crystal, symmetry, theory, result
LaSnGe, Cmcm, r2SCAN, reflectance (450 nm) 45 %; reflectance (550 nm) 48 %; reflectance (633 nm) 51 %; reflectance (650 nm) 52 %
C10H4O2S4, P-1, r2SCAN+rVV10 shifted to the HSE06 gap, theoretical onset above band gap 0.03 eV; onset of direct absorption at 10 per μm 3.36 eV; efficiency of an ideal solar cell 0.5 μm thick by direct absorption 25.5 %